Compound  Space group  Case  Theory  Remark  ε<sub>s</sub>  observed
VMg<sub>2</sub>O<sub>4</sub>  I4<sub>1</sub>/amd  -  PBEsol+U  -  13.5  -
WN2  P-6m2  +2.4% biaxial strain in the (10-10) plane  DFT-PBEsol  doubtful  14.5  -
tetragonal gadolinium orthoniobate  -  -  r²SCAN and HSE06  -  17.9  -
ordered Ga<sub>0.75</sub>Al<sub>0.25</sub>P<sub>0.5</sub>As<sub>0.5</sub>  R3m  -  DFT-PBEsol  doubtful  13.2  -
caesium silver bismuth chloride double perovskite  -  (001) biaxial strain, ε = -2.4%  DFT-PBEsol  -  13.8  -
ZnHfF6  Fm-3m  -  PBE0  -  6.3  -
BaSi<sub>4</sub>O<sub>9</sub>  C2  -  DFT-PBEsol  -  10.8  -
o-hafnium(IV) oxide  Pca2<sub>1</sub>  +3.6% [100]/[010] shear strain  DFT-r2SCAN  -  22.0  HfO2 (orthorhombic ferroelectric, Pca21): static permittivity 30 (approximate value, polycrystalline film)